Within r2SCAN, rhombohedral Ba3 Ir2 O9 (R-3c) is found to have a M_tot of 0.00 μB per formula unit. Within r2SCAN, cubic Co3 Mg1 Rh4 (Im-3m) is found to have a M_tot of 10.2 μB per formula unit. Within r2SCAN, V2FeRh3 (Cmmm) is found to have a M_tot of 0.59 μB per formula unit. tetragonal Br4 Cs2 F2 Pd1 (I4/mmm) was studied in r²SCAN+rVV10, where its M_tot equals 0.00 μB per formula unit. Within HISS, tetragonal Al1 Fe2 (I4/mmm) is found to have a M_tot of 5.42 μB per formula unit. Cr3Co6In2Ga (Immm) was studied in r2SCAN (remark: another spin order may be lower), where its M_tot equals 9.97 μB per formula unit. orthorhombic Au6 Cd1 In1 (Amm2) was studied in r2SCAN, where its M_tot equals 0.00 μB per formula unit. Within r2SCAN, Nd3HO4 (Pmma) (remark: 4f moments left out) is found to have a M_tot of 0.00 μB per formula unit.